Compound & Method & Valence-band edge of the film above that of the substrate [eV] & Conduction-band edge of the film above that of the substrate [eV] \\
\hline
AgAlTe$_2$(101) on a CdTe(110) substrate & r²SCAN+rVV10 with HSE06 band edges & -0.03 & 0.64 \\
P$_2$O$_5$(100) on an AgAlTe$_2$(110) substrate & r²SCAN+rVV10 with HSE06 band edges & -6.33 & -0.686 \\
P-3m1 HfS2(0001) on Pna21 MgSiN2(100) & r²SCAN+rVV10 with HSE06 band edges & 0.374 & -3.37 \\
P63mc ZnO(11-20) on Fddd Ag2SO4(001) & r²SCAN+rVV10 with HSE06 band edges & 0.217 & -0.424 \\